Computed values

At the r²SCAN+rVV10 level, Mn3PtS8 in R-3m shows a field gradient Vzz (Mn) of -0.74 ×10²¹ V/m², a field gradient's asymmetry (Mn) of 0.84, a quadrupole coupling size (Mn) of 5.94 MHz and a highest NQR line (Mn) of 1.61 MHz.

At the DFT-r2SCAN level, Ga3Rh2Ca3 in Pnma shows a field gradient Vzz (Rh) of -4.27 ×10²¹ V/m² and a field gradient's asymmetry (Rh) of 0.59.

According to DFT-r2SCAN, Cr2GeC in R-3m has a field gradient Vzz (Cr) of 0.23 ×10²¹ V/m², a field gradient's asymmetry (Cr) of 0.00, a quadrupole coupling size (Cr) of 0.848 MHz, a highest NQR line (Cr) of 0.424 MHz, a field gradient Vzz (Ge) of -18.9 ×10²¹ V/m² and a field gradient's asymmetry (Ge) of 0.00.

According to DFT-r2SCAN, Sn2Ag2YLa in P3m1 has a field gradient Vzz (La) of -1.65 ×10²¹ V/m², a field gradient's asymmetry (La) of 0.00, a quadrupole coupling size (La) of 8.22 MHz, a highest NQR line (La) of 1.76 MHz, a field gradient Vzz (Y) of -1.01 ×10²¹ V/m² and a field gradient's asymmetry (Y) of 0.00.

According to DFT-r2SCAN, Na2Sn(C2O4)2 in C2/c has a field gradient Vzz (Na) of -0.86 ×10²¹ V/m², a field gradient's asymmetry (Na) of 0.66, a quadrupole coupling size (Na) of 2.15 MHz, a highest NQR line (Na) of 1.15 MHz, a field gradient Vzz (Sn) of -21.4 ×10²¹ V/m² and a field gradient's asymmetry (Sn) of 0.51.

According to DFT-r2SCAN, Sn3CuBa in I4mm has a field gradient Vzz (Ba) of 1.38 ×10²¹ V/m², a field gradient's asymmetry (Ba) of 0.00, a quadrupole coupling size (Ba) of 7.85 MHz, a highest NQR line (Ba) of 3.93 MHz, a field gradient Vzz (Cu) of -0.74 ×10²¹ V/m² and a field gradient's asymmetry (Cu) of 0.00.

At the DFT-r2SCAN level, PbBeSi2O6 in C2/c shows a field gradient Vzz (Pb) of 34.7 ×10²¹ V/m², a field gradient's asymmetry (Pb) of 0.16, a field gradient Vzz (Be) of -0.177 ×10²¹ V/m², a field gradient's asymmetry (Be) of 0.08, a quadrupole coupling size (Be) of 0.227 MHz and a highest NQR line (Be) of 0.114 MHz.

According to DFT-r2SCAN, SrNi2Ga2 in P4/nmm has a field gradient Vzz (Sr) of 0.66 ×10²¹ V/m², a field gradient's asymmetry (Sr) of 0.00, a quadrupole coupling size (Sr) of 4.88 MHz and a highest NQR line (Sr) of 0.813 MHz.

According to DFT-r2SCAN, Ti8C3P2N3 in P-3m1 has a field gradient Vzz (P) of -3.43 ×10²¹ V/m² and a field gradient's asymmetry (P) of 0.00.

According to DFT-r2SCAN, La4NS3 in Cmmm has a field gradient Vzz (N) of 0.23 ×10²¹ V/m², a field gradient's asymmetry (N) of 0.44, a quadrupole coupling size (N) of 0.113 MHz and a highest NQR line (N) of 0.097 MHz.

According to r²SCAN+rVV10, MgI2·H2O in Pnma has a field gradient Vzz (Mg) of -1.49 ×10²¹ V/m², a field gradient's asymmetry (Mg) of 0.11, a quadrupole coupling size (Mg) of 7.17 MHz, a highest NQR line (Mg) of 2.14 MHz, a field gradient Vzz (O) of -16.1 ×10²¹ V/m² and a field gradient's asymmetry (O) of 0.64.

According to DFT-r2SCAN, Al4CoEu2Ge2 in I4/mmm has a field gradient Vzz (Eu) of 4.87 ×10²¹ V/m², a field gradient's asymmetry (Eu) of 0.00, a quadrupole coupling size (Eu) of 106 MHz, a highest NQR line (Eu) of 31.9 MHz, a field gradient Vzz (Co) of -0.43 ×10²¹ V/m² and a field gradient's asymmetry (Co) of 0.00.

At the DFT-r2SCAN level, PbFr2O3 in Cmcm shows a field gradient Vzz (Fr) of -13.4 ×10²¹ V/m², a field gradient's asymmetry (Fr) of 0.19, a field gradient Vzz (Pb) of -15.5 ×10²¹ V/m² and a field gradient's asymmetry (Pb) of 0.80.

According to DFT-r2SCAN, Zr3GeB in Cmcm has a field gradient Vzz (Ge) of 2.12 ×10²¹ V/m², a field gradient's asymmetry (Ge) of 0.20, a quadrupole coupling size (Ge) of 10.0 MHz, a highest NQR line (Ge) of 1.67 MHz, a field gradient Vzz (B) of 0.40 ×10²¹ V/m² and a field gradient's asymmetry (B) of 0.15.

At the DFT-r2SCAN level, NiFeS4 in P21/c shows a field gradient Vzz (Ni) of 2.09 ×10²¹ V/m², a field gradient's asymmetry (Ni) of 0.65, a quadrupole coupling size (Ni) of 8.18 MHz, a highest NQR line (Ni) of 4.37 MHz, a field gradient Vzz (Fe) of -2.58 ×10²¹ V/m² and a field gradient's asymmetry (Fe) of 0.28.

According to r²SCAN+U, CaMn2Cm2Ti2O12 in P1 has a field gradient Vzz (Ca) of 1.49 ×10²¹ V/m², a field gradient's asymmetry (Ca) of 0.93, a quadrupole coupling size (Ca) of 1.47 MHz and a highest NQR line (Ca) of 0.286 MHz.